According to r2SCAN+rVV10, C₂H₈Cl₂N₄NiS₂ (Cc, No. 9) has a μ_0M of 0.10 T.

According to r2SCAN+U, Ra4LaMn3O12 (R-3m) has a μ_0M of 0.31 T and an electron spin polarisation at ε_F of 94 %.

According to r²SCAN, FeAsSe (P2/m, No. 10) has a μ_0M of 0.002 T and an electron spin polarisation at ε_F of -19 %.

According to r²SCAN, Y₃Sc₃In₂ (Pmmm, No. 47) has a μ_0M of 0.20 T and an electron spin polarisation at ε_F of 69 %.

At the r2SCAN+rVV10 level, LaYBi (Cmcm, No. 63) shows a μ_0M of 0.10 T and an electron spin polarisation at ε_F of 34 %.

At the r²SCAN level, V₂MoMn₃B₄ (Amm2, No. 38) shows a μ_0M of 0.72 T and an electron spin polarisation at ε_F of 33 %.

At the r²SCAN level, Ce₅Th₃N₈ (R3̄m, No. 166) shows a μ_0M of 0.18 T and an electron spin polarisation at ε_F of 52 %.

According to r²SCAN, Co₂GeS₄ (Fd3̄m, No. 227) has a μ_0M of 0.19 T and an electron spin polarisation at ε_F of 88 %.

According to r2SCAN+rVV10, PdTiTe₄ (P2/m, No. 10) has a μ_0M of 0.015 T and an electron spin polarisation at ε_F of 17 %.

At the r²SCAN level, Na5Eu4Si4O16F (I-4) shows a μ_0M of 0.74 T.

According to r2SCAN+rVV10, KHfH₂Cl₈ (P1̄, No. 2) has a μ_0M of 0.037 T.

At the r²SCAN level, NiPtZn (C2/m) shows a μ_0M of 0.19 T and an electron spin polarisation at ε_F of -44 %.

At the r²SCAN level, Fe₄Ni₅Pt₂ (C2/m, No. 12) shows a μ_0M of 1.42 T and an electron spin polarisation at ε_F of -61 %.

According to r2SCAN+U+rVV10, CsTiSn₂Cl₈ (P1̄, No. 2) has a μ_0M of 0.033 T.

According to r²SCAN, Ba₂InOsO₆ (Fm3̄m, No. 225) has a μ_0M of 0.00 T and an energy gain of the FM state over the most stable alternative spin configuration of -33 meV per magnetic atom.

According to r²SCAN, Zr₅Ga₃ (P6₃/mcm, No. 193) has a μ_0M of 0.085 T and an electron spin polarisation at ε_F of -13 %.

According to r²SCAN, Co₃Pt (Pmmn, No. 59) has a μ_0M of 1.46 T and an electron spin polarisation at ε_F of -51 %. Measurements on Co3Pt (phase not stated) find a saturation magnetisation of 1.382 T (chemically ordered).

According to r2SCAN+U, K₂PbCoO₄ (I4̄, No. 82) has a μ_0M of 0.26 T.

At the r2SCAN+U level, TlMnScF₆ (P312, No. 149) shows a μ_0M of 0.37 T.

According to r2SCAN+U+rVV10, RbFeInCl₆ (C2, No. 5) has a μ_0M of 0.18 T.

At the r²SCAN level, Sc₃MgN (Pm, No. 6) shows a μ_0M of 0.047 T and an electron spin polarisation at ε_F of 8 %.

According to r2SCAN+rVV10, C₆H₈Cl₂CuN₄ (P1̄, No. 2) has a μ_0M of 0.054 T.

According to r²SCAN, EuAg2 (Imma) has a μ_0M of 1.14 T and an electron spin polarisation at ε_F of 37 %.

At the r2SCAN+U level, orthorhombic YMnO₃ (Pnma, No. 62) shows a μ_0M of 0.82 T. Experiment gives YMnO3 (hexagonal, P63cm) a saturation moment per atom of 0.04 μB (in a saturating field, average per Mn over oxygen-deficient strained film on Al2O3 with coexisting ferromagnetic and antiferromagnetic regions, SQUID magnetometry).